Compound & Space group & Method & Result \\
\hline
La3Al2Sn4 & C2/m & r²SCAN & interband contribution to ε_2 at 0.5 eV 45; interband contribution to ε_2 at 0.75 eV 34; interband contribution to ε_2 at 1 eV 32; interband contribution to ε_2 at 1.25 eV 27; interband contribution to ε_2 at 1.5 eV 21; interband contribution to ε_2 at 2 eV 14 \\
Y4SiAs2S & P2/m & r²SCAN & interband contribution to ε_2 at 0.5 eV 17; interband contribution to ε_2 at 0.75 eV 18; interband contribution to ε_2 at 1 eV 14; interband contribution to ε_2 at 1.25 eV 12; interband contribution to ε_2 at 1.5 eV 10; interband contribution to ε_2 at 2 eV 9.2 \\
AuNV2 & R-3m & r²SCAN & interband contribution to ε_2 at 0.5 eV 72; interband contribution to ε_2 at 0.75 eV 47; interband contribution to ε_2 at 1 eV 39; interband contribution to ε_2 at 1.25 eV 35; interband contribution to ε_2 at 1.5 eV 32; interband contribution to ε_2 at 2 eV 26 \\
Ag2AuBa2 & Amm2 & r²SCAN & interband contribution to ε_2 at 3 eV 5.2; interband contribution to ε_2 at 5 eV 4.9 \\
Sc4TcTl3 & P4/mmm & r²SCAN & interband contribution to ε_2 at 3 eV 16; interband contribution to ε_2 at 5 eV 8.0 \\
PtRh6W & C2/m & r²SCAN & interband contribution to ε_2 at 3 eV 23; interband contribution to ε_2 at 5 eV 6.0 \\
Mg4Rh & I4/m & r²SCAN & interband contribution to ε_2 at 3 eV 13; interband contribution to ε_2 at 5 eV 3.2 \\
Bi4As3Se & Pm & r2SCAN+rVV10 & interband contribution to ε_2 at 3 eV 12; interband contribution to ε_2 at 5 eV 2.7 \\
LiNi2P2 & I4/mmm & r²SCAN & interband contribution to ε_2 at 3 eV 5.5; interband contribution to ε_2 at 5 eV 6.1 \\
Ge2Pd3Sc3Si & P-62m & r²SCAN & interband contribution to ε_2 at 3 eV 13; interband contribution to ε_2 at 5 eV 8.4 \\
NbTa3W2 & P4/mmm & r²SCAN & interband contribution to ε_2 at 0.5 eV 98; interband contribution to ε_2 at 0.75 eV 50; interband contribution to ε_2 at 1 eV 19; interband contribution to ε_2 at 1.25 eV 15; interband contribution to ε_2 at 1.5 eV 17; interband contribution to ε_2 at 2 eV 16 \\
GePdSn & F-43m & r²SCAN & interband contribution to ε_2 at 0.5 eV 46; interband contribution to ε_2 at 0.75 eV 41; interband contribution to ε_2 at 1 eV 26; interband contribution to ε_2 at 1.25 eV 23; interband contribution to ε_2 at 1.5 eV 25; interband contribution to ε_2 at 2 eV 22 \\
Al5Ca4 & P63/mmc & r²SCAN & interband contribution to ε_2 at 3 eV 11; interband contribution to ε_2 at 5 eV 5.0 \\
CuPdSn2 & P-3m1 & r²SCAN & interband contribution to ε_2 at 0.5 eV 51; interband contribution to ε_2 at 0.75 eV 43; interband contribution to ε_2 at 1 eV 36; interband contribution to ε_2 at 1.25 eV 25; interband contribution to ε_2 at 1.5 eV 23; interband contribution to ε_2 at 2 eV 24 \\
CNd5Si3 & P63/mcm & r²SCAN & interband contribution to ε_2 at 3 eV 9.5; interband contribution to ε_2 at 5 eV 9.6 \\
Cu2F6Ge & P42/mnm & r²SCAN & interband contribution to ε_2 at 0.5 eV 0.97; interband contribution to ε_2 at 0.75 eV 0.93; interband contribution to ε_2 at 1 eV 0.90; interband contribution to ε_2 at 1.25 eV 0.89; interband contribution to ε_2 at 1.5 eV 0.90; interband contribution to ε_2 at 2 eV 0.92 \\